- SiGe (Ge fraction 0.75)/Ge heterojunction (substrate: Si0.25Ge0.75(001)): HSE06 with spin–orbit coupling conduction band offset of Ge with respect to Si0.25Ge0.75 0.034 eV, valence band offset of Si0.25Ge0.75 with respect to Ge -0.254 eV, calculated Eg(Si0.25Ge0.75) 0.925 eV, calculated Eg(Ge) 0.704 eV
- HgZnTe (Hg fraction 0.5)/InAlSb (In fraction 0.4375) heterojunction (substrate: Hg0.5Zn0.5Te(110)): HSE06 with spin–orbit coupling (remark: this method failed a lab check: barrier for electrons) conduction band offset of In0.4375Al0.5625Sb with respect to Hg0.5Zn0.5Te 0.640 eV
- InGaAs (In fraction 0.0625)/AlAsP (P fraction 0.75) heterojunction (substrate: AlAs0.25P0.75(001)): HSE06 with spin–orbit coupling conduction band offset of AlAs0.25P0.75 with respect to In0.0625Ga0.9375As -0.274 eV, valence band offset of In0.0625Ga0.9375As with respect to AlAs0.25P0.75 1.10 eV, calculated Eg(In0.0625Ga0.9375As) 1.29 eV, calculated Eg(AlAs0.25P0.75) 2.11 eV
- KNb0.25Sb0.75O3/Na0.5Ag0.5NbO3 heterojunction (substrate: KNb0.25Sb0.75O3(001)): a dielectric-dependent hybrid with spin–orbit coupling (remark: this method failed a lab check: barrier for electrons) conduction band offset of Na0.5Ag0.5NbO3 with respect to KNb0.25Sb0.75O3 0.366 eV
- GaAs0.1875P0.8125/GaAs0.5625P0.4375 on GaAs0.375P0.625(001): HSE06 with spin–orbit coupling conduction band offset of GaAs0.5625P0.4375 with respect to GaAs0.1875P0.8125 0.118 eV, valence band offset of GaAs0.1875P0.8125 with respect to GaAs0.5625P0.4375 -0.213 eV, calculated Eg(GaAs0.1875P0.8125) 2.026 eV, calculated Eg(GaAs0.5625P0.4375) 1.930 eV
- Ge/AlPSb (Sb fraction 0.4375) heterojunction (substrate: Ge(110)): HSE06 with spin–orbit coupling (remark: this method failed a lab check: barrier for electrons) conduction band offset of AlP0.5625Sb0.4375 with respect to Ge -0.298 eV
- β-(Al0.375Ga0.625)2O3/β-Al0.5In0.25Ga1.25O3 heterojunction (substrate: β-Ga2O3(−201)): a dielectric-dependent hybrid with spin–orbit coupling conduction band offset of β-Al0.5In0.25Ga1.25O3 with respect to β-(Al0.375Ga0.625)2O3 -0.280 eV, calculated Eg(β-(Al0.375Ga0.625)2O3) 5.731 eV, calculated Eg(β-Al0.5In0.25Ga1.25O3) 5.183 eV
- Hg0.375Mg0.625S0.8125Se0.1875/CdS heterojunction (substrate: InP(001)): HSE06 with spin–orbit coupling conduction band offset of CdS with respect to Hg0.375Mg0.625S0.8125Se0.1875 -0.131 eV, valence band offset of Hg0.375Mg0.625S0.8125Se0.1875 with respect to CdS 0.080 eV, calculated Eg(Hg0.375Mg0.625S0.8125Se0.1875) 2.143 eV, calculated Eg(CdS) 2.092 eV
- ZnSe/CdSe heterojunction (substrate: Zn0.52Cd0.48Se(110)): HSE06 with spin–orbit coupling conduction band offset of CdSe with respect to ZnSe -0.446 eV, valence band offset of ZnSe with respect to CdSe -0.120 eV, calculated Eg(ZnSe) 1.85 eV, calculated Eg(CdSe) 1.29 eV [observed: the interface of CdSe with ZnSe: conduction band offset 826 meV, or 0.826 eV (in size), valence band offset 230 meV (in size)]
- CdMgSe (Cd fraction 0.25)/InP heterojunction (substrate: InP(110)): HSE06 with spin–orbit coupling (remark: this method failed a lab check: barrier for electrons) conduction band offset of InP with respect to Cd0.25Mg0.75Se -0.425 eV
- InGaAs (In fraction 0.625)/In0.125Al0.75Ga0.125As0.875P0.125 heterojunction (substrate: InP(001)): HSE06 with spin–orbit coupling conduction band offset of In0.125Al0.75Ga0.125As0.875P0.125 with respect to In0.625Ga0.375As 0.782 eV, valence band offset of In0.625Ga0.375As with respect to In0.125Al0.75Ga0.125As0.875P0.125 0.298 eV, calculated Eg(In0.625Ga0.375As) 0.536 eV, calculated Eg(In0.125Al0.75Ga0.125As0.875P0.125) 1.62 eV
- InAs/In0.875Ga0.125As0.625Sb0.375 heterojunction (substrate: GaSb(001)): HSE06 with spin–orbit coupling (remark: a layer has next to no gap) conduction band offset of In0.875Ga0.125As0.625Sb0.375 with respect to InAs 0.144 eV, valence band offset of InAs with respect to In0.875Ga0.125As0.625Sb0.375 -0.378 eV, calculated Eg(InAs) 0.263 eV, calculated Eg(In0.875Ga0.125As0.625Sb0.375) 0.0288 eV
- MgS/Ge heterojunction (substrate: GaAs(110)): HSE06 with spin–orbit coupling (remark: this method failed a lab check: barrier for electrons) conduction band offset of Ge with respect to MgS -0.507 eV
- In0.4375Al0.375Ga0.1875As/GaAsSb (Sb fraction 0.5625) heterojunction (substrate: InP(001)): HSE06 with spin–orbit coupling conduction band offset of GaAs0.4375Sb0.5625 with respect to In0.4375Al0.375Ga0.1875As 0.156 eV, valence band offset of In0.4375Al0.375Ga0.1875As with respect to GaAs0.4375Sb0.5625 -0.663 eV, calculated Eg(In0.4375Al0.375Ga0.1875As) 1.199 eV, calculated Eg(GaAs0.4375Sb0.5625) 0.693 eV
- SiGe (Ge fraction 0.78125)/GeSn (Sn fraction 0.09375) heterojunction (substrate: Ge(001)): HSE06 with spin–orbit coupling conduction band offset of Ge0.90625Sn0.09375 with respect to Si0.21875Ge0.78125 -0.0198 eV, valence band offset of Si0.21875Ge0.78125 with respect to Ge0.90625Sn0.09375 -0.334 eV, calculated Eg(Si0.21875Ge0.78125) 0.813 eV, calculated Eg(Ge0.90625Sn0.09375) 0.459 eV
- β-Al0.5In0.5GaO3/β-Al0.25In0.5Ga1.25O3 heterojunction (substrate: β-In0.25Ga1.75O3(010)): a dielectric-dependent hybrid with spin–orbit coupling conduction band offset of β-Al0.25In0.5Ga1.25O3 with respect to β-Al0.5In0.5GaO3 -0.171 eV, calculated Eg(β-Al0.5In0.5GaO3) 4.692 eV, calculated Eg(β-Al0.25In0.5Ga1.25O3) 4.566 eV